First-principles data

optPBE-vdW predicts that GaInSe2Te [Cm] (-2.25% biaxial strain in the (001) plane) (remark: without LO-TO splitting) has a maximum zone-center phonon frequency (no LO-TO splitting) of 279 1/cm.
HSE06 hybrid DFT predicts that Si3C [P-3m1] (+3% uniaxial strain along [11-20], other dimensions held) (remark: without LO-TO splitting) has a maximum zone-center phonon frequency (no LO-TO splitting) of 769 1/cm.
DFT-LDA gives Ag3LiS2 [R-3m] (remark: doubtful: it relaxed to a cell whose proportions differ from the given one's by over 8%; without LO-TO splitting) a maximum zone-center phonon frequency (no LO-TO splitting) of 515 1/cm.
GGA-PBEsol gives WPt5 [P-62m] (remark: without LO-TO splitting) a maximum zone-center phonon frequency (no LO-TO splitting) of 188 1/cm.